Calculated properties

compound  symmetry  functional  result
BaGaSi  P-6m2  PET-OMat-S (machine-learned potential)  cell volume V (Z = 1) 81.97 Å³; volume per atom 27.32 Å³
Cs$_2$OsO$_2$Cl$_4$  C2/m  HSE06  volume of the unit cell (Z = 2) 514.1 Å³; volume per atom 28.56 Å³
cesium sodium bismuth antimonide Cs$_4$Na$_2$BiSb  P-6m2  r²SCAN+rVV10  cell volume V (Z = 1) 363.3 Å³
Rb$_3$Se$_2$S  P-62m  r²SCAN+rVV10  cell volume V (Z = 2) 439.4 Å³
cesium aluminum iodide CsAl$_2$I$_7$  I4$_1$md  PBE  unit cell volume (40 atoms) 6576 Å³; volume per atom 164.4 Å³
PtTeSe4  C2/m  r²SCAN+rVV10  unit cell volume (Z = 2) 296.4 Å³; volume per atom 24.70 Å³
rock-salt ytterbium monoselenide  -  optB88-vdW  volume of the conventional unit cell 198.6 Å³; number of atoms in the cell 8
La2MnScSe6  P21/c  r²SCAN+rVV10  conventional cell volume (20 atoms) 493.8 Å³